Task: estimate the r²SCAN result for orthorhombic La$_{4}$Ga$_{6}$O$_{15}$ [No. 46].
Answer: m$_{e}$* (DOS) 0.39 m_0, N$_{c}$ at 300 K 6.2e+18 per cm³, energy difference between the first and second conduction bands 1.15 eV, hole mass 13 m_0, m*$_{DOS}$,h 13 m_0 and valence-band effective DOS at 300 K 1.1e+21 per cm³

Q: What does r²SCAN+U give for monoclinic Ca$_{2}$ScCrO$_{6}$ [No. 14]?
A: The m$_{e}$* (DOS) is 0.72 m_0, the N$_{c}$ at 300 K is 1.5e+19 per cm³, the CB1–CB2 separation within the CBM spin channel is 0.06 eV, the exchange splitting between the conduction band minima of the two spin channels is 1.05 eV, the hole mass is 3.2 m_0 and the m*$_{DOS}$,h is 2.4 m_0.